DFT results

At the DFT (r2SCAN) level, WGdBaKO6 (F-43m) shows a volume of the conventional unit cell of 593.2 Å³ and a number of atoms in the cell of 40.
According to TPSS, ordered Sn0.5Ge0.25Si0.25 (P-4m2) has a volume of the conventional unit cell of 114.7 Å³ and a number of atoms in the cell of 4.
According to r²SCAN+U, ScCu6NaO8 (Pm-3) has a volume of the conventional unit cell (16 atoms) of 164.8 Å³ and a volume per atom of 10.30 Å³.
According to BLYP, Pb2Fe (Fmmm) has a volume of the conventional unit cell (Z = 8) of 599.0 Å³.